Computed values

[PET-OMat-S (machine-learned potential)] B2 AlRu (Pm-3m): unit cell volume (2 atoms) = 27.14 Å³, volume per atom = 13.57 Å³
[r²SCAN+rVV10] K2In3Cl8 (#12): unit cell volume = 727.7 Å³, number of atoms in the cell = 26, volume per atom = 27.99 Å³
[SevenNet-l3i5 (machine-learned potential)] Ga4CO4 (I-4): unit cell volume = 242.4 Å³, number of atoms in the cell = 18
[r²SCAN+U] Mg2MnSnO6 (#146): unit cell volume (hexagonal axes) = 308.7 Å³, number of atoms in the cell = 30, volume per atom = 10.29 Å³
[HSE06] ZrVSi (#189) (remark: doubtful): unit cell volume = 150.7 Å³, number of atoms in the cell = 9
[LAK] Y4CNS2 (#10): unit cell volume (Z = 1) = 150.7 Å³, volume per atom = 18.83 Å³
[vdW-DF-C09] In3GaP2Sb2 (Pmm2): unit cell volume = 231.2 Å³, number of atoms in the cell = 8
[r2SCAN] EuPdAl2 (Cmcm): unit cell volume (Z = 4) = 336.6 Å³
[r2SCAN] LaYRu2Ge2Si4 (#38): unit cell volume (20 atoms) = 362.9 Å³, volume per atom = 18.15 Å³
[PBEsol] BaPdO3 (#194): unit cell volume (Z = 2) = 144.7 Å³, volume per atom = 14.47 Å³
[r2SCAN] Hf5Te4 (I4/m): unit cell volume (Z = 2) = 436.0 Å³
[PBE] B20 MnSi (#198): unit cell volume = 92.22 Å³, number of atoms in the cell = 8
[r2SCAN] Hf2S3 (#12): unit cell volume (20 atoms) = 395.5 Å³
[PBE] half-Heusler NiZnSb: unit cell volume (12 atoms) = 211.2 Å³, volume per atom = 17.60 Å³
[r2SCAN] SrAlSiN3 (Cc): unit cell volume (24 atoms) = 293.3 Å³, volume per atom = 12.22 Å³
[HSE06] BeCdSe2 (#122): unit cell volume = 354.0 Å³, number of formula units Z = 4
[r²SCAN+rVV10] Pb2O(IO3)2 (#7): unit cell volume = 378.8 Å³, number of atoms in the cell = 22, volume per atom = 17.22 Å³
[HSEsol] CsNa3CdTe3 (Pmm2): unit cell volume (Z = 1) = 277.7 Å³
[SevenNet-l3i5 (machine-learned potential)] Ru4CuAl3 (R-3m): unit cell volume (hexagonal axes, Z = 3) = 323.4 Å³
[r2SCAN] Ba3Ru2P4 (#4): unit cell volume = 472.7 Å³, number of atoms in the cell = 18
[PBE+D3(BJ)] AlBNSb (#187): unit cell volume (4 atoms) = 64.25 Å³
[r2SCAN] BeHfF6 (#225): unit cell volume (32 atoms) = 418.9 Å³
[MACE-MPA-0 (machine-learned potential)] spinel CuRh2Se4: unit cell volume (56 atoms) = 1133 Å³
[r2SCAN] Ti2WB5 (#63): unit cell volume = 286.7 Å³, number of atoms in the cell = 32, volume per atom = 8.960 Å³
[MACE-MPA-0 (machine-learned potential)] Ge2ZrTiO8 (#21): unit cell volume (24 atoms) = 292.2 Å³
[r2SCAN] HfZr3O8 (#121): unit cell volume = 270.0 Å³, number of formula units Z = 2
[PBE] InGaAlN3 (#107): unit cell volume = 134.7 Å³, number of atoms in the cell = 12
[PBEsol] ZrVCo (#74): unit cell volume = 174.6 Å³, number of formula units Z = 4
[r2SCAN] Na3LiRu2O6 (#12): unit cell volume = 254.6 Å³, number of formula units Z = 2
[r2SCAN] Tl2RuBr2F4 (#2): unit cell volume = 215.4 Å³, number of formula units Z = 1
[PBEsol] Pb3Mg2S5 (I4/mmm): unit cell volume (20 atoms) = 458.0 Å³
[revTPSS] Ti2Cu3Ga (#123): unit cell volume (Z = 1) = 81.53 Å³, volume per atom = 13.59 Å³